Calculated properties

When BaCa₄Mg₅ (P4/mmm) is calculated with DFT (r2SCAN), the ρ × λ (worst axis) is 21.6 ×10⁻¹⁶ Ω m². When a tin-for-indium substitution (site 7 of 8) in In₈P₄As₃Sb (Cm) (site fraction 1/16) is calculated with DFT-PBEsol, the substitution energy is 0.77 eV. We ran r²SCAN+U on CoZrF6 (R-3m) and found that its DOS effective mass m_d* of the conduction band is 8.8 m_e, its effective density of states in the conduction band at 300 K is 6.6e+20 per cm³, its separation between the lowest conduction band and the next one of the same spin is 1.02 eV, its valence-band hole effective mass is 31 m_e, its density of states effective mass of holes is 27 m_e and its effective density of states for holes at T = 300 K is 3.6e+21 per cm³. We ran DFT (r2SCAN) on CaHf₂N₃ (P6₃/mmc) and found that its modulus of rigidity is 147 GPa, its tensile modulus is 356 GPa, its ν is 0.21, its ρ is 9.74 g/cm3, its bulk modulus is 205 GPa and its Ranganathan–Ostoja-Starzewski anisotropy index is 0.09. When the niobium–nitrogen complex (Nb_W–N_S) in 2H-tungsten(IV) sulfide (P6₃/mmc) is calculated with DFT (r2SCAN), the binding energy (positive if bound) for (N_S–Nb_W) (q = -1) from N_S (q = 0) + Nb_W (q = -1) is -0.09 eV and the binding energy (positive if bound) for (N_S–Nb_W) (q = -2) from N_S (q = -1) + Nb_W (q = -1) is -0.59 eV. We ran PBEsol+DMFT on CoPt₂Pd₂ (I4/mmm) (under 10 GPa) and found that its maximum PM-phase persistent d-shell moment is 1.204 μ_B, its largest instantaneous d-shell magnetic moment is 1.768 μ_B and its quasiparticle mass enhancement is 1.900. We ran r²SCAN+rVV10 on I4/mmm TiAl3(101) on P-31m CaSb2O6(10-11), fit 3 (remark: this method failed a lab check: work of separation) and found that its work of separation is 2.75 J m⁻². When Ta₃Au (P4/mmm) is calculated with DFT (r2SCAN), the volume-normalized absorption cross section of a small nanosphere in water (400–700 nm) is 15 μm²/μm³ and the volume-normalized absorption cross section of a small nanosphere in water (700–1350 nm) is 4.2 μm²/μm³.